* CaMn2As2 in P-3m1: DFT-r2SCAN direction-averaged CLTE at room temperature (full QHA with r2SCAN) 13.5 10⁻⁶/K, fraction of the positive contribution to thermal expansion canceled by modes with negative Grüneisen parameters at room temperature (r2SCAN) 0.00 %
* ε-Cu3Sn in Pmmn: DFT-r2SCAN direction-averaged CLTE at room temperature (full QHA with r2SCAN) 22.6 10⁻⁶/K, fraction of the positive contribution to thermal expansion canceled by modes with negative Grüneisen parameters at room temperature (r2SCAN) 0.00 % [observed: linear thermal expansion coefficient = 19 10⁻⁶/K (orthorhombic Cu3Ti type)]
* rhombohedral GeTe: r²SCAN+rVV10 direction-averaged CLTE at room temperature (full QHA with r2SCAN) 15.5 10⁻⁶/K, fraction of the positive contribution to thermal expansion canceled by modes with negative Grüneisen parameters at room temperature (r2SCAN) 3 %, lowest principal thermal expansivity at room temperature from r²SCAN 8.1 10⁻⁶/K, maximum coefficient of linear thermal expansion in any direction at room temperature (r2SCAN) 17.2 10⁻⁶/K [observed: linear thermal expansion coefficient = 23 10⁻⁶/K (298 K)]